r2SCAN+D3(BJ) run on rock-salt NaF (space group Fm-3m) finished: theoretical band gap = 7.34 eV; vs lab value: band gap = 11.0 eV